With HSE06, we obtain for I-42d CdSnP2(100) on I-42d MgSiAs2(001) (remark: not checked against measurements) a valence band step from the substrate to the film of -0.04 eV and a conduction band step from the substrate to the film of -0.59 eV.

Calculations on Fm-3m SrS(100) on Pca21 ZrO2(110) with r2SCAN+rVV10 with HSE06 band edges yield a valence band step from the substrate to the film of 1.39 eV and a conduction band step from the substrate to the film of -0.70 eV.

With r2SCAN+rVV10 with HSE06 band edges, we obtain for P-4m2 AlInAs2(112) [zincblende (110)] on I-42d CdSnAs2(110), fit 3 (remark: not checked against measurements) a valence band step from the substrate to the film of -0.31 eV and a conduction band step from the substrate to the film of 0.89 eV.

Calculations on P-4m2 InGaSb2(001) [zincblende (100)] on P63cm YInO3(10-10) with r2SCAN+rVV10 with HSE06 band edges yield a valence band step from the substrate to the film of 3.14 eV and a conduction band step from the substrate to the film of -0.323 eV.

Calculations on Fm-3m BaO(100) on Pm-3m PbTiO3(100) with r2SCAN+rVV10 with HSE06 band edges yield a valence band step from the substrate to the film of -0.407 eV and a conduction band step from the substrate to the film of 0.113 eV.

Calculations on zinc-blende AlSb(110) on top of chalcopyrite AgGaTe2(110) with r2SCAN+rVV10 with dielectric-dependent hybrid r2SCAN band edges (remark: not checked against measurements) yield a valence band step from the substrate to the film of 0.14 eV and a conduction band step from the substrate to the film of 0.66 eV.

Calculations on orthorhombic Ca3GeO(110) on top of trigonal Nd2O2S(0001) with r2SCAN+rVV10 with HSE06 band edges (remark: 4f levels left out) yield a valence band step from the substrate to the film of 3.18 eV and a conduction band step from the substrate to the film of -0.11 eV.

With r2SCAN+rVV10 with HSE06 band edges, we obtain for tetragonal ZnGeP2(110) on top of cubic MgSe2(100) a valence band step from the substrate to the film of 0.509 eV and a conduction band step from the substrate to the film of -0.289 eV.

Calculations on cubic GaAs(111)B on top of trigonal La2O3(0001) with r2SCAN+rVV10 with HSE06 band edges yield a valence band step from the substrate to the film of 2.57 eV and a conduction band step from the substrate to the film of -1.39 eV.

With r2SCAN+rVV10 with HSE06 band edges, we obtain for hexagonal AlN(11-20) on top of cubic SiGe(110) a valence band step from the substrate to the film of -3.12 eV and a conduction band step from the substrate to the film of 1.52 eV.

Calculations on zinc-blende ZnTe(110) on top of rock-salt MgO(100) with r2SCAN+rVV10 with HSE06 band edges yield a valence band step from the substrate to the film of 1.17 eV and a conduction band step from the substrate to the film of -3.49 eV.

With r2SCAN+rVV10 with HSE06 band edges, we obtain for tetragonal HfO2(100) on top of cubic In2O3(110) a valence band step from the substrate to the film of 0.0838 eV and a conduction band step from the substrate to the film of 3.79 eV.

Calculations on P4/nmm ThOTe(001) on Fm-3m RbF(100) with r2SCAN+rVV10 with HSE06 band edges yield a valence band step from the substrate to the film of 2.52 eV and a conduction band step from the substrate to the film of -4.68 eV.

With r2SCAN+rVV10 with HSE06 band edges, we obtain for P2/c Lu2WO6(101) on P43212 ZnP2(001) a valence band step from the substrate to the film of -3.40 eV and a conduction band step from the substrate to the film of -0.780 eV.

With r2SCAN+rVV10 with HSE06 band edges, we obtain for I4/mmm Ca2ZnN2(110) on Pmc21 AlGaN2(010) [wurtzite (10-10)] a valence band step from the substrate to the film of 0.40 eV and a conduction band step from the substrate to the film of -2.39 eV.

With r2SCAN+rVV10 with HSE06 band edges, we obtain for tetragonal CuInS2(101) on top of orthorhombic RuAs2(001) a valence band step from the substrate to the film of -0.273 eV and a conduction band step from the substrate to the film of -0.0827 eV.

With r2SCAN+rVV10 with HSE06 band edges, we obtain for monoclinic As2Se3(010) on top of pyrochlore La2Zr2O7(110) a valence band step from the substrate to the film of 1.28 eV and a conduction band step from the substrate to the film of -2.30 eV.

With r2SCAN+rVV10 with HSE06 band edges, we obtain for half-Heusler YNiSb(110) on top of orthorhombic MoO3(100) a valence band step from the substrate to the film of 3.01 eV and a conduction band step from the substrate to the film of 0.210 eV.

With r2SCAN+rVV10 with HSE06 band edges, we obtain for rhombohedral Ba2NF(0001) on top of tetragonal LaOF(101) a valence band step from the substrate to the film of 3.35 eV and a conduction band step from the substrate to the film of -1.20 eV.

Calculations on F-43m CdTe(110) on F-43m GaAs(110) with r2SCAN+rVV10 with HSE06 band edges yield a valence band step from the substrate to the film of -0.452 eV and a conduction band step from the substrate to the film of -0.466 eV. In experiments on the interface of GaAs with CdTe, the valence band offset is 0.21 eV (GaAs's edge is the higher, (110) face, crystalline CdTe on cleaved GaAs(110), photoemission) and the conduction band offset is 0.03 eV (in size, (001) face, average, CdTe(001) on GaAs(001), photoemission).

With r2SCAN+rVV10 with HSE06 band edges, we obtain for cubic CuBr(110) on top of tetragonal AlInP2(100) [zincblende (110)] (remark: not checked against measurements) a valence band step from the substrate to the film of -0.23 eV and a conduction band step from the substrate to the film of -0.23 eV.

Calculations on zinc-blende BeTe(110) on top of tetragonal AlInAs2(100) [zincblende (110)], fit 3 with r2SCAN+rVV10 (remark: this method missed its lab check) yield a valence band step from the substrate to the film of -0.23 eV and a conduction band step from the substrate to the film of 0.67 eV.

Calculations on rhombohedral Ga2O3(0001) on top of rhombohedral CaCO3(0001) with r2SCAN+rVV10 with HSE06 band edges yield a valence band step from the substrate to the film of -0.14 eV and a conduction band step from the substrate to the film of -2.63 eV.

With r2SCAN+rVV10 with HSE06 band edges, we obtain for Fm-3m RbF(100) on Ibam SiS2(010) a valence band step from the substrate to the film of -0.782 eV and a conduction band step from the substrate to the film of 3.08 eV.

Calculations on monoclinic Te2O5(10-1) on top of trigonal Tm2O2S(0001) with r2SCAN+rVV10 with HSE06 band edges (remark: 4f levels left out) yield a valence band step from the substrate to the film of -1.75 eV and a conduction band step from the substrate to the film of -2.54 eV.

With r2SCAN+rVV10 with HSE06 band edges, we obtain for tetragonal Cu2HgGeS4(110) on top of rhombohedral GeSb2Te4(0001) a valence band step from the substrate to the film of -0.792 eV.

With r2SCAN+rVV10 with HSE06 band edges, we obtain for ε-ZnO2H2(010) on top of trigonal HfSe2(0001) a valence band step from the substrate to the film of -1.51 eV and a conduction band step from the substrate to the film of 2.41 eV.

Calculations on Ruddlesden-Popper Ba2ZrS4(001) on top of cubic ZnS(110) with r2SCAN+rVV10 with HSE06 band edges yield a valence band step from the substrate to the film of 0.138 eV and a conduction band step from the substrate to the film of -1.90 eV.

Calculations on cubic ZnS(110) on top of orthorhombic Ca3SiO(001) with r2SCAN+rVV10 with HSE06 band edges yield a valence band step from the substrate to the film of -2.53 eV and a conduction band step from the substrate to the film of 0.32 eV.

Calculations on cubic GaAs(110) on top of tetragonal CdSnP2(110) with r2SCAN+rVV10 with dielectric-dependent hybrid r2SCAN band edges (remark: not checked against measurements) yield a valence band step from the substrate to the film of 0.30 eV and a conduction band step from the substrate to the film of 0.36 eV.

Calculations on monoclinic Ba3As14(010) on top of tetragonal AgInS2(110) with r2SCAN+rVV10 with HSE06 band edges yield a valence band step from the substrate to the film of 0.328 eV and a conduction band step from the substrate to the film of 0.632 eV.

With r2SCAN+rVV10 with HSE06 band edges, we obtain for cubic LiBr(110) on top of cubic AlP(110), fit 2 a valence band step from the substrate to the film of -2.14 eV and a conduction band step from the substrate to the film of 1.73 eV.